{"compound": "diamond-cubic carbon", "space_group": "Fd-3m", "system": "Fe hopping between interstitial positions, neutral, unpaired electrons: 2", "method": "r2SCAN meta-GGA", "3D migration energy barrier Em [eV]": 1.11}
{"compound": "4H-silicon carbide", "space_group": "P63mc", "system": "Co hopping between interstitial positions, neutral, unpaired electrons: 1", "method": "HSE06 hybrid DFT", "(0 0 1) in-plane migration barrier [eV]": 1.77}
{"compound": "zinc-blende boron arsenide", "system": "Ca hopping between interstitial positions, +2 charge state", "method": "RPA+ on r²SCAN's orbitals", "remark": "this method missed its lab check", "energy barrier for migration in three dimensions [eV]": 2.38}
{"compound": "α-quartz germanium dioxide", "system": "S hopping between interstitial positions, neutral", "method": "CCSD(T) embedded in RPA+", "remark": "this method missed its lab check", "Em along [0 0 1] [eV]": 1.05}